Simulation summary

Crystal & Space group & Method & Result \\
\hline
NiAuBi3 & P21/m & HSE06 hybrid DFT & unit-cell volume (Z = 2) 247.4 Å³ \\
Cs₂SiF₆ (cesium fluorosilicate) & Fm-3m, cubic & PET-MAD-S 1.6+D3(BJ) (machine-learned potential) & unit-cell volume (36 atoms) 686.5 Å³ \\
YKO₂ & P6₃/mmc, hexagonal & HSE06 hybrid DFT & unit-cell volume (Z = 2) 128.2 Å³; volume per atom 16.02 Å³ \\
Pb₃O₄H₂ & R3c, rhombohedral & vdW-DF-cx & unit-cell volume (hexagonal axes) 1891 Å³; number of atoms in the cell 108 \\